r2SCAN meta-GGA run on ordered Mg0.25Hg0.75Te (P-43m) (remark: without LO-TO splitting) finished: maximum zone-center phonon frequency (no LO-TO splitting) = 244 1/cm